NiPt3Si8 (Pm-3m) by DFT-PBEsol => volume of the conventional unit cell (Z = 1) 182.7 Å³, volume per atom 15.22 Å³
potassium hexafluoroarsenate (R-3) by DFT (LDA) => volume of the conventional unit cell (hexagonal axes) 292.7 Å³, number of atoms in the cell 24, volume per atom 12.20 Å³
Cs2GeF2Br3Cl (Fmm2) by DFT-HSE06 => volume of the conventional unit cell 1186 Å³, number of atoms in the cell 36
La2Bi (I4/mmm) by DFT-PBEsol => volume of the conventional unit cell (12 atoms) 392.6 Å³
Ba2HfO4 (I4/mmm) by DFT-HSE06 => volume of the conventional unit cell (Z = 2) 233.4 Å³
NaTlSn2I6 (R3) by r2SCAN+rVV10 => volume of the conventional unit cell (hexagonal axes) 1246 Å³, number of atoms in the cell 30
SrPbCr2O8 (I-4m2) by CAM-B3LYP+SOC => volume of the conventional unit cell (Z = 2) 376.8 Å³
Sb4S3Te3 (C2/m) by DFT-PBEsol => volume of the conventional unit cell 555.4 Å³, number of formula units Z 2